Computed values

With PBEsol+DMFT, we obtain for LaCuO3 (space group R-3c) a Sommerfeld coefficient γ of 3.690 mJ/(mol K²).
With r²SCAN, harmonic, we obtain for MnV2B2 (space group P4/mbm) a harmonic vibrational entropy at 298 K from r2SCAN of 72.0 J/(mol K), a frequency of the top phonon branch at Γ at the r2SCAN level, ignoring LO-TO splitting of 754 cm⁻¹, a softest unstable phonon frequency calculated with the r2SCAN functional (negative, or 0 if there is none) of 0 cm⁻¹, a lowest Γ-point optical phonon frequency (r2SCAN, negative if imaginary) of 199 cm⁻¹, a mean vibrational frequency from the r²SCAN functional of 416 cm⁻¹ and a phonon zero-point energy computed with the r2SCAN functional of 77.4 meV per atom.
With PBEsol+DMFT, we obtain for MoV2Te6 (space group C2/m) (-0.75% uniaxial strain along [100]) a Sommerfeld coefficient γ of 7.074 mJ/(mol K²).
Calculations on Sn2CuCa (space group Immm) with r²SCAN yield an energy above the convex hull of 38 meV per atom, an energy of cohesion of 3.50 eV/atom, a D(E_F) of 0.29 per eV per atom, a γ_bare of 2.68 mJ/(mol K²), a volumetric mass density of 5.99 g/cm³ and a formation energy with SOC of -0.378 eV/atom.